Calculations on SrCu₄P₂ (R3̄m) with DFT-PBEsol yield a N(E) within ~0.2 eV of E_F of 0.238 states/eV per atom.

Calculations on Mg2HfZrCo2Ga2 (P-4m2) (on the lattice of Mg2HfZrRh2Ga2) with revTPSS yield a N(E) within ~0.2 eV of E_F of 0.529 states/eV per atom, a spin polarization around the Fermi energy of -24.56 % and a largest single-site spin moment (m_max) of 1.345 μ_B.

Calculations on Sb₂B₂P₃As (P3m1) (same cell size and shape as Al₂B₂P₃As) with DFT-HSE06 yield a N(E) within ~0.2 eV of E_F of 0.275 states/eV per atom.

Calculations on PtPd₃Ge₂Si₂ (Amm2) with DFT-HSE06 yield a N(E) within ~0.2 eV of E_F of 0.170 states/eV per atom.

With BLYP, we obtain for NbSiP (P4/nmm) a N(E) within ~0.2 eV of E_F of 0.268 states/eV per atom.

With DFT-PBEsol, we obtain for MoRu2Al6 (Fmmm) a N(E) within ~0.2 eV of E_F of 0.695 states/eV per atom.

With DFT-PBEsol, we obtain for La₂Pd₂Ag (Cmmm) (-3% biaxial strain in (001), no Poisson relaxation) a N(E) within ~0.2 eV of E_F of 0.676 states/eV per atom, a strain energy E_s of 25.07 meV atom⁻¹ and an average of the two in-plane principal stresses (tension taken as positive) of -6.056 GPa.

With r2SCAN-L, we obtain for Mg₂NiCd (Fm3̄m) a N(E) within ~0.2 eV of E_F of 0.400 states/eV per atom and a Fermi velocity averaged over the Fermi surface of 8.389 10⁵ m/s.

Calculations on PdAl₂ (Fm3̄m) (at 8 gigapascals) with DFT-PBEsol yield a N(E) within ~0.2 eV of E_F of 0.370 states/eV per atom and a Fermi velocity averaged over the Fermi surface of 10.76 10⁵ m/s.

Calculations on LaRhPdSbAs (P4/nmm) (-4.5% biaxial strain in (001), no Poisson relaxation) with DFT-r2SCAN (remark: doubtful) yield a N(E) within ~0.2 eV of E_F of 0.348 states/eV per atom and a strain energy E_s of 80.53 meV atom⁻¹.

With DFT-PBEsol, we obtain for MoCo (P4/mmm) a N(E) within ~0.2 eV of E_F of 0.624 states/eV per atom and a Fermi velocity averaged over the Fermi surface of 5.407 10⁵ m/s.

Calculations on Sr₂PtAl (Amm2) with DFT-PBEsol yield a N(E) within ~0.2 eV of E_F of 0.630 states/eV per atom, a Fermi velocity averaged over the Fermi surface of 4.171 10⁵ m/s, a modulus of rigidity (Hill average) of 15.27 GPa, an E_VRH of 40.35 GPa, a Drude plasma energy ħω_p averaged over directions of 3.491 eV and a bulk resistivity × MFP, directional mean of 21.71 10⁻¹⁶ Ω m².

With DFT-HSE06, we obtain for Zr₂MoPd (P4/mmm) (same cell size and shape as Ta₂MoPd) a N(E) within ~0.2 eV of E_F of 0.482 states/eV per atom and a Fermi velocity averaged over the Fermi surface of 3.950 10⁵ m/s.

Calculations on Hf₂S (dihafnium sulfide) (P6₃/mmc) with DFT (LDA) (remark: doubtful) yield a N(E) within ~0.2 eV of E_F of 0.449 states/eV per atom.

With DFT-PBEsol, we obtain for the (112̄0) surface of Zr₄GaSnC₂ (P6̄m2) (film 6.6 angstroms in thickness) a N(E) within ~0.2 eV of E_F of 0.696 states/eV per atom.

Calculations on BaCd4La (F-43m) (on the lattice of BaMg4La) with DFT-PBEsol yield a N(E) within ~0.2 eV of E_F of 0.794 states/eV per atom, a Drude plasma energy ħω_p averaged over directions of 3.706 eV and a bulk resistivity × MFP, directional mean of 17.51 10⁻¹⁶ Ω m².

With BEEF-vdW, we obtain for the (112̄0) surface of Mn₄ZnGaC₂ (P6̄m2) (film 7.1 angstroms in thickness) a N(E) within ~0.2 eV of E_F of 0.567 states/eV per atom, a spin polarization around the Fermi energy of -20.47 % and a largest single-site spin moment (m_max) of 2.696 μ_B.

Calculations on Sc₂HfTe₄ (Cmmm) (-1% (001) biaxial strain) with DFT-PBEsol yield a N(E) within ~0.2 eV of E_F of 0.555 states/eV per atom, a strain energy E_s of 1.969 meV atom⁻¹ and an average of the two in-plane principal stresses (tension taken as positive) of -1.204 GPa.

With HLE17, we obtain for MgCuZn₂ (P6₃/mmc) a N(E) within ~0.2 eV of E_F of 0.222 states/eV per atom.

With DFT-PBEsol, we obtain for Ta₂Ru₄NiRh (P4/mmm) a N(E) within ~0.2 eV of E_F of 0.945 states/eV per atom.

Calculations on ScPdF₆ (P1̄) with optB88-vdW yield a N(E) within ~0.2 eV of E_F of 0.579 states/eV per atom.

With PBEsol+SOC, we obtain for ScIrCoSi (F-43m) a N(E) within ~0.2 eV of E_F of 0.328 states/eV per atom, a largest single-site spin moment (m_max) of 0.930 μ_B and a maximum absolute local orbital moment of 0.016 μ_B.

Calculations on the (0001) surface of ScPd₂In₂ (P3̄m1) (film 16.4 angstroms in thickness) with DFT-r2SCAN yield a N(E) within ~0.2 eV of E_F of 0.390 states/eV per atom.

With rev-vdW-DF2, we obtain for WNb2S6 (P-6m2) (at 0.5 GPa) a N(E) within ~0.2 eV of E_F of 0.583 states/eV per atom.